Computed values

When Ca2InSbO6 (C2/m) is calculated with DFT (r2SCAN), the electron DOS effective mass is 0.39 m0, the effective DOS N_c (T = 300 K) is 6.1e+18 cm⁻³, the energy separation to the next conduction band is 3.23 eV, the effective mass (holes) is 2.1 m0, the density of states effective mass of holes is 2.9 m0 and the effective density of states in the valence band at 300 K is 1.2e+20 cm⁻³. We ran r2SCAN+rVV10 on monolayer WSSe (S side down) contacted by WSi2 (110) and found that its rigid work of separation is 0.899 J m-2, its vertical distance between the monolayer and the surface is 2.638 Å, its WF of the contact is 4.304 eV and its vacuum-level shift ΔE_vac upon sheet adsorption is -0.546 eV.